[r²SCAN+rVV10 with HSE06 band edges] AlGaN2 (100) [wurtzite (11-20)]/Zn2PN3 (100) stack: band offset VBM(AlGaN2) − VBM(Zn2PN3) = 0.209 eV, band offset CBM(AlGaN2) − CBM(Zn2PN3) = 0.386 eV
[r²SCAN+rVV10 with HSE06 band edges] rhombohedral Al2O3 (01-12)/PbI2 (0001) [4H polytype] stack, lattice match 2: band offset VBM(Al2O3) − VBM(PbI2) = -1.64 eV, band offset CBM(Al2O3) − CBM(PbI2) = 4.36 eV
[r²SCAN+rVV10 with HSE06 band edges] MgGeP2 (110)/CdTe (100) stack: band offset VBM(MgGeP2) − VBM(CdTe) = -0.29 eV, band offset CBM(MgGeP2) − CBM(CdTe) = 0.50 eV
[r²SCAN+rVV10 with HSE06 band edges] SrHCl (001)/tetragonal BaTiO3 (100) stack: band offset VBM(SrHCl) − VBM(BaTiO3) = -0.0901 eV, band offset CBM(SrHCl) − CBM(BaTiO3) = 1.67 eV